Calculated properties

Calculations on Ru$_{3}$YSi$_{2}$ in P6/mmm, #191 with r²SCAN yield an unscreened plasma energy of the conduction electrons of 5.43 eV, a minimum unscreened plasma energy over polarizations of 3.00 eV, a lowest plasmon excitation energy of 19.31 eV, a plasmonic quality factor −ε$_{1}$/ε$_{2}$ at 633 nm of 0.58, a solar-weighted absorptance of an optically thick sample of 36 % and a daylight transmittance of a 10 nm film of 37 %.